Simulation summary

Q: What does r²SCAN give for ZrSrGe$_2$O$_7$ [C2, No. 5]?
A: The theoretical E$_g$ (nonpolar reference) is 1.76 eV.

Q: What does r²SCAN give for BeLiN$_2$H$_5$F$_4$ [Pna2$_1$, No. 33]?
A: The theoretical E$_g$ (nonpolar reference) is 5.17 eV.